DFT results

At the r²SCAN+U level, Zn15Ni13Al2O32H2 in Cm, No. 8 shows a conventional cell volume (Z = 2) of 1202 Å³.

At the HSE level, kesterite ZnAg2SiS4 shows a unit cell volume (Z = 2) of 336.4 Å³.